Computed values

Crystal & Symmetry & Theory & Calculated VBM-to-CBM gap of the insulating spin channel [eV] \\
\hline
cubic Ra₂AmWO₆ & Fm-3m & r2SCAN+U & 4.09 \\